crystal, space group, system, method, remark, electron effective mass m* [mₑ]
manganese metavanadate (MnV2O6), C2/m, -, r²SCAN+U, -, 4.80
Sc3InGa2Al4As10, C2, -, PBEsol, -, 0.31
Mg5S4Se, I4/mmm, -, HISS, doubtful, 0.34
kotoite-type cadmium orthoborate, -, -, r2SCAN, -, 0.38
TlPmMo2O8, P4/nnc, -, r2SCAN, -, 1.60
C5H6MnN2O6, P21/c, -, r²SCAN+U+rVV10, -, 15.00
CH6BF4N3, R3m, at 1 GPa, rVV10, doubtful, 2.29
Sr4BiSbO, Cmcm, -, PBEsol+D3(BJ), -, 0.20
K4MgW3O12, P-1, -, r2SCAN, -, 1.30
K3HgMn2Cl9, P-3m1, -, r²SCAN+U+rVV10, -, 0.39
La2Al2Se3S, Pm, -, AM05, -, 0.62
magnesium sulfate (MgSO4), F-43m, -, r2SCAN, -, 0.66
Cs2K2NaReO6, C2/m, -, r2SCAN, -, 1.40
BeGeBr4, Cmcm, -, r²SCAN+rVV10, -, 0.53
RbRhTe2, R3m, -, PBEsol, -, 0.22
Ca2MnSbO6, C2/m, +3.6% shear strain between [001] and [010], PBEsol, not the ground state; doubtful: the gap is so narrow that the bands may be inverted, 0.82
MgPb2Br5Cl, Cm, -, PBEsol, -, 0.50
Rb2GeTe3O12, R-3m, -, r2SCAN, -, 0.30
C13H12N2O2, P-1, -, r²SCAN+rVV10, -, 17.00
KYPaS4, Imma, -, r²SCAN+rVV10, -, 1.90
Hf2Se3S3, Pm, -, r²SCAN+rVV10, -, 0.51
Cs3PaU2As6, C2/m, -, r²SCAN+rVV10, -, 17.00
calcium orthovanadate (Ca3V2O8), C2/m, -, r2SCAN, -, 2.50
C20H22Br2N2O2, P-1, -, r²SCAN+rVV10, -, 2.00
MgScGaCl6, P-31c, -, r²SCAN+rVV10, -, 3.20
NaTaSeS, P63mc, -, r2SCAN, -, 0.54
Dy2Ti2O5Se2, I4/mmm, -, r2SCAN, -, 0.92
scandium(III) telluride (Sc2Te3), I41md, -, MS1, -, 2.88
C20H17ClN2O4, P1, at 2 GPa, SCAN, doubtful, 4.83
BaFeSO6, P312, -, PBEsol, doubtful: the gap is so narrow that the bands may be inverted, 5.14
LaAlIrO6, P-31c, -, r2SCAN, -, 3.40
silver tetrachloroaurate (AgAuCl4), C2/c, -, r²SCAN+rVV10, -, 1.10